T-YNbO₄, Mg_Y center, in the growth that favours it most
functional: r2SCAN with HSE06 band edges
defect formation energy at the valence band maximum (q = +1): 1.26 eV
defect formation energy at the valence band maximum (q = -1): 3.47 eV

BaMg2Sb2 (P-3m1), Al on Mg's site, in the growth that favours it most
functional: r2SCAN+rVV10 with HSE06 band edges
defect formation energy at the valence band maximum (q = +1): -0.51 eV
defect formation energy at the valence band maximum (q = 0): 0.83 eV

MgO (Fm-3m), C on Mg's site, in the growth that favours it most
functional: r2SCAN with HSE06 band edges
remark: further charges may be stable
defect formation energy at the valence band maximum (q = +1): 2.67 eV
defect formation energy at the valence band maximum (q = 0): 6.59 eV
defect formation energy at the valence band maximum (q = -1): 11.42 eV
defect formation energy at the valence band maximum (q = -2): 16.11 eV
defect formation energy at the valence band maximum (q = -3): 22.84 eV

MgZn₃O₄ (Pmn2₁), Vac_Mg center, in the growth that favours it most
functional: r2SCAN with HSE06 band edges
remark: further charges may be stable
defect formation energy at the valence band maximum (q = +3): 3.83 eV
defect formation energy at the valence band maximum (q = +2): 3.31 eV
defect formation energy at the valence band maximum (q = +1): 4.02 eV
defect formation energy at the valence band maximum (q = 0): 5.16 eV
defect formation energy at the valence band maximum (q = -1): 5.30 eV
defect formation energy at the valence band maximum (q = -2): 7.15 eV

double perovskite Sr₂AlNbO₆, Sm_Sr center, in the growth that favours it most
functional: r2SCAN with HSE06 band edges
remark: further charges may be stable
defect formation energy at the valence band maximum (q = +1): -3.01 eV

KTaS₅ (P2₁/c), Vac_S center, site 4e at 0.2 0.22 0.81, in the growth that favours it most
functional: r2SCAN with HSE06 band edges
remark: further charges may be stable
defect formation energy at the valence band maximum (q = 0): 0.35 eV

ZrAuIn (F4̄3m), Ga_In center, in the growth that favours it most
functional: r2SCAN with HSE06 band edges
defect formation energy at the valence band maximum (q = 0): 0.21 eV

α-NdB₃O₆, F_O center, site 8f at 0.2 0.41 0.5, in the growth that favours it most
functional: r2SCAN with HSE06 band edges
defect formation energy at the valence band maximum (q = +1): -3.12 eV
defect formation energy at the valence band maximum (q = 0): 2.41 eV
defect formation energy at the valence band maximum (q = -1): 6.85 eV

BaZn₂(PO₄)₂ (P2₁/c), F_O center, site 4e at 0.44 0.65 0.62, in the growth that favours it most
functional: r2SCAN with HSE06 band edges
defect formation energy at the valence band maximum (q = +1): -2.53 eV
defect formation energy at the valence band maximum (q = -1): 5.45 eV

BiCuO₂ (P2₁/m), N_O center, site 2e at 0.8 0.25 0.92, in the growth that favours it most
functional: r2SCAN+rVV10 with HSE06 band edges
defect formation energy at the valence band maximum (q = +1): 4.27 eV
defect formation energy at the valence band maximum (q = 0): 3.79 eV
defect formation energy at the valence band maximum (q = -1): 3.89 eV

MgZn2Se3 (Cc), Zn on Mg's site, in the growth that favours it most
functional: r2SCAN with HSE06 band edges
defect formation energy at the valence band maximum (q = 0): -0.03 eV

Cu₂InAlS₄ (I4̄), Vac_Cu center, site 2c at 0 0.5 0.25, in the growth that favours it most
functional: r2SCAN with HSE06 band edges
defect formation energy at the valence band maximum (q = 0): 0.84 eV
defect formation energy at the valence band maximum (q = -1): 0.98 eV